Calculated properties

cobaltous chromate in Cmcm, #63
functional: r2SCAN+U
a-axis CTE at 300 K: 5.9 ppm/°C
b-axis CTE at 300 K: 8.7 ppm/°C
c-axis CTE at 300 K: 14.9 ppm/°C